Simulation summary

At the SevenNet-0 (machine-learned potential) level, PdNiCo3Fe5 [Cm, no. 8] (+1.5% uniaxial deformation along [010], cell otherwise fixed) shows an elastic strain energy of 1.721 meV per atom and a uniaxial tensile stress (negative in compression) of 3.105 GPa.
According to r²SCAN, Cu4Hf3Si4 [Immm, no. 71] has an occupation n_5d per Hf atom of 3.3, an occupied Hf 5d band center relative to the Fermi level of -3.18 eV, an occupation n_3d per Cu atom of 9.7, an occupied Cu 3d band center relative to the Fermi level of -4.43 eV, an occupation n_3p per Si atom of 3.2 and an occupied Si 3p band center relative to the Fermi level of -4.28 eV.
According to r2SCAN+rVV10, SnZrSe4 [Imm2, no. 44] (absolute temperature 300 K) has a lattice thermal conductivity along the a axis within a single 100 nm grain of 3.5 W/mK, a κL along b in a single 100 nm grain of 2.2 W/mK and a lattice thermal conductivity along the c axis within a single 100 nm grain of 0.48 W/mK.
According to r²SCAN, BiSrBa3O6 [R-3, no. 148] has a vibrational contribution to the free energy at 50 K of 39 meV per atom, a vibrational contribution to the free energy at 100 K of 35 meV per atom, a vibrational contribution to the free energy at 200 K of 17 meV per atom, a vibrational contribution to the free energy at 298 K of -10 meV per atom, a vibrational contribution to the free energy at 600 K of -136 meV per atom and a vibrational contribution to the free energy at 1000 K of -362 meV per atom.
At the r²SCAN level, Y2CSe [R-3m, no. 166] (absolute temperature 600 K) shows a frequency below which phonons contribute 50% of κL in 100 nm grains of 107 cm⁻¹ and a frequency below which phonons contribute 90% of κL in 100 nm grains of 185 cm⁻¹.
According to r2SCAN with HSE06 band edges, Sn-site B in Sn2Ba3 [P4_32_12, no. 96] has a no-phonon line energy for hole trapping by the defect in charge state -1 of 0.58 eV, a Franck-Condon shift dFC for capture of a hole by a center of charge -1 of 0.06 eV, a photoluminescence peak energy for radiative recombination of a valence-band hole with the defect in charge state -1 of 0.52 eV and an emission FWHM at 300 K for hole capture in charge state -1 of 0.14 eV.
According to r²SCAN, CeRb2Te3O12 [R-3m, no. 166] has a convex hull distance ΔE_hull of 0.0 meV per atom, a cohesive energy of 4.29 eV per atom, a D_calc of 5.04 g/cm3 and a formation energy E_f calculated with spin–orbit coupling (SOC) of -1.706 eV per atom.
According to GGA-PBEsol, PdY2Te [R3m, no. 160] has a lowest zone-center optical phonon frequency (negative if imaginary) of 96.47 cm⁻¹, a phonon-induced electrical resistivity parallel to the basal plane at 300 K of 72.83 uOhm cm, a phonon-limited resistivity along the c axis at 300 K of 100.7 uOhm cm, an electron-phonon coupling parameter of 0.329 and an electron mean free path λ (300 K) of 5.920 nm.
According to r²SCAN, the CuWTi (101) surface [P4/nmm, no. 129] (WCu-terminated, with Ti beneath) has an outward displacement of the outermost Cu atoms relative to the slab centre of -0.14 Å and an outward displacement of the outermost W atoms relative to the slab centre of -0.20 Å.
According to r²SCAN, CuCo2Sc5 [I4/mcm, no. 140] has an average net Bader charge per Sc atom of 1.30 e, an average net Bader charge per Co atom of -2.24 e and an average net Bader charge per Cu atom of -1.95 e.
At the HSE06 with spin–orbit coupling level, positive charge carriers (holes) in AlGaMgSe4 [I-4, no. 82] shows an absolute Seebeck coefficient S(T = 900 K) at doping level N = 1e+18 cm⁻³ of 775 μV K⁻¹, an absolute Seebeck coefficient S(T = 900 K) at doping level N = 1e+19 cm⁻³ of 576 μV K⁻¹, an absolute Seebeck coefficient S(T = 900 K) at doping level N = 1e+20 cm⁻³ of 379 μV K⁻¹ and an absolute Seebeck coefficient S(T = 900 K) at doping level N = 1e+21 cm⁻³ of 190 μV K⁻¹.
According to r2SCAN with HSE06's shift, amorphous Si74Ti21Ge5 oxide (remark: a learned potential made the glass) has a computed Tauc bandgap Eg of 4.993 eV and a RI at 633 nm of 1.612.
At the GGA-PBEsol level, ordered Cd0.25Hg0.75Te [R3m, no. 160] shows an elastic stiffness constant C44 of 12.08 GPa, an isotropic Poisson ratio (VRH) of 0.350, a polycrystalline longitudinal sound velocity of 2.863 km s⁻¹, a transverse acoustic velocity vT in polycrystalline form of 1.376 km s⁻¹ and a θD from elastic constants of 141.4 K.
According to r2SCAN+rVV10, InMoO6 [C2/c, no. 15] (remark: the magnetic order is undecided) has a largest site-resolved magnetic moment of 0.31 μB, a magnetisation μ0M of 0.00 T and a min(E_non-FM) − EFM of 0.0 meV per magnetic atom.
At the r²SCAN level, Ba3P14 [P2_1/c, no. 14] (absolute temperature 600 K) shows a lattice thermal conductivity (κl) along [100] of 0.53 W/mK, a κL along b of 0.41 W/mK and a κL along c of 0.46 W/mK.
According to PBEsol+DMFT, Ga3Co4Fe [R-3m, no. 166] (ε_biax = -3% in the (0001) plane) has a largest local d moment surviving at long times in the paramagnet of 2.494 μB and a largest unscreened (instantaneous) d-shell local moment of 2.717 μB.